{"compound": "Au3 Cs1 Se2", "space_group": "P-3m1, trigonal", "system": "holes", "method": "HSE06 with spin–orbit coupling", "Seebeck coefficient at 600 K and a carrier concentration of 1e+18 cm⁻³ [μV K⁻¹]": 578, "Seebeck coefficient at 600 K and a carrier concentration of 1e+19 cm⁻³ [μV K⁻¹]": 382, "Seebeck coefficient at 600 K and a carrier concentration of 1e+20 cm⁻³ [μV K⁻¹]": 199, "Seebeck coefficient at 600 K and a carrier concentration of 1e+21 cm⁻³ [μV K⁻¹]": 65}
{"compound": "kagome iron monostannide", "method": "r2SCAN", "average Bader charge of Fe [e]": 0.02, "average Bader charge of Sn [e]": -0.02}
{"compound": "As4 Ge2 Mg1 Zn1", "space_group": "Pc, monoclinic", "method": "HSE06", "V/N [Å³/atom]": 23.8}
{"compound": "SrTcPH", "space_group": "P4/nmm", "method": "r2SCAN", "reflection dip wavelength λ_dip [nm]": 700, "dip reflectivity R_dip [%]": 28}
{"compound": "P2 S3 Se3 Sn1", "space_group": "R3, rhombohedral", "method": "HSE06 with spin–orbit coupling", "intrinsic a-axis thermopower at 900 K [μV K⁻¹]": -155, "thermopower S (undoped, c direction, 900 K) [μV K⁻¹]": -826}
{"compound": "Ge2 La6 P1 S3", "space_group": "C2/m, monoclinic", "method": "r2SCAN+rVV10", "5d-projected electron count per La site in the occupied bands": 1.9, "4f-projected electron count per La site in the occupied bands": 0.2, "occupied La 4f band centre relative to E_F [eV]": -1.97, "4s-projected electron count per Ge site in the occupied bands": 1.3, "occupied Ge 4s band centre relative to E_F [eV]": -7.42, "4p-projected electron count per Ge site in the occupied bands": 3.0}
{"compound": "Ag1 Hf2 Zn6", "space_group": "P6/mmm, hexagonal", "method": "r2SCAN", "DOS(E_F) (with SOC) [per eV per atom]": 0.48}
{"compound": "La2MnGa10", "space_group": "I4/mmm", "method": "r2SCAN", "orbital-resolved DOS at E_F for La 5d (eV⁻¹ per La atom)": 0.27, "orbital-resolved DOS at E_F for La 4f (eV⁻¹ per La atom)": 0.13, "orbital-resolved DOS at E_F for Mn 3d (eV⁻¹ per Mn atom)": 0.48, "orbital-resolved DOS at E_F for Ga 4s (eV⁻¹ per Ga atom)": 0.052, "orbital-resolved DOS at E_F for Ga 4p (eV⁻¹ per Ga atom)": 0.17}
{"compound": "Sc2 Te4 V1", "space_group": "Cm, monoclinic", "method": "r2SCAN+rVV10", "remark": "without LO-TO splitting", "top zone-centre optical mode [1/cm]": 274}
{"compound": "(110)-oriented In1 Mg3 Zn2 surface", "space_group": "P4/mmm, tetragonal", "system": "6.9-Å-thick slab", "method": "PET-OMat-S (machine-learned potential)", "remark": "doubtful: the cells may differ in a second way, such as a distortion that only some of them made, so their differences needn't come from the stated change", "surface energy σ [J m-2]": 0.56}
{"compound": "In(001)/single-layer WS2", "method": "r2SCAN+rVV10", "unrelaxed W_sep [J m-2]": 0.377, "out-of-plane spacing between the 2D layer and the electrode [Å]": 3.23, "WF of the contact [eV]": 4.07, "shift of the vacuum level caused by the 2D overlayer [eV]": 0.274}
{"compound": "Sb5 Sn1 Y8", "space_group": "I-4, tetragonal", "method": "r2SCAN+rVV10", "average Bader charge of Y [e]": 1.50, "average Bader charge of Sn [e]": -2.14, "average Bader charge of Sb [e]": -1.97}